Calculated properties

trigonal C1 Hf2 N2 Zr1 (space group P3m1, #156) was studied in DFT-PBEsol, where its conventional cell volume (6 atoms) equals 71.16 Å³.
monoclinic Fe1 O4 Ta1 (space group P2_1/c, #14) was studied in PET-OMat-S (machine-learned potential) (remark: not the ground state), where its conventional cell volume (Z = 2) equals 138.2 Å³.
Within PET-MAD-S 1.6 (machine-learned potential), monoclinic Ba3 F3 N1 (space group P2_1/m, #11) is found to have a conventional cell volume (14 atoms) of 321.6 Å³.
Ge7SnS4Se4 (space group Cmmm) was studied in DFT-PBEsol, where its conventional cell volume equals 668.7 Å³, its number of formula units Z equals 2 and its volume per atom equals 20.90 Å³.
Within DFT (LDA), TiAg2 (space group P4/nmm) is found to have a conventional cell volume (Z = 2) of 95.83 Å³.
Within r2SCAN+rVV10, monoclinic Ca1 Cl4 Hg1 (space group Pc, #7) is found to have a conventional cell volume (Z = 2) of 303.5 Å³.
GaAt3 (space group C2/m) was studied in HSE06+D3(BJ), where its conventional cell volume (16 atoms) equals 583.7 Å³.
rhombohedral Bi1 Sb1 Sn1 Te4 (space group R3m, #160) was studied in DFT (LDA), where its conventional cell volume (hexagonal axes) equals 667.0 Å³ and its number of formula units Z equals 3.
MnP-type PtGe (space group Pnma, #62) was studied in r2SCAN-L, where its conventional cell volume equals 134.4 Å³ and its number of atoms in the cell equals 8.
Within DFT (LDA), W2B (space group I4/mcm) is found to have a conventional cell volume of 143.5 Å³ and a number of formula units Z of 4.
Within DFT-r2SCAN, hexagonal Fe1 Ge1 Sc1 (space group P-62m, #189) is found to have a conventional cell volume (9 atoms) of 147.2 Å³.
Within DFT-r2SCAN, monoclinic As3 Sr2 Zn2 (space group C2/m, #12) is found to have a conventional cell volume of 672.0 Å³ and a number of atoms in the cell of 28.
monoclinic Ge1 Li2 O3 (space group Cc, #9) was studied in rigid-ion Morse (force field), where its conventional cell volume equals 261.0 Å³ and its number of atoms in the cell equals 24.
trigonal C5 Ge2 Si3 (space group P3m1, #156) was studied in PET-OMat-S (machine-learned potential), where its conventional cell volume equals 111.5 Å³ and its number of atoms in the cell equals 10.
tetragonal Au3 In3 N2 Sb2 (space group P4mm, #99) was studied in DFT-PBEsol, where its conventional cell volume equals 201.3 Å³ and its number of atoms in the cell equals 10.
Within DFT-r2SCAN, La3Ag4In4 (space group Immm) is found to have a conventional cell volume (Z = 2) of 562.3 Å³ and a volume per atom of 25.56 Å³.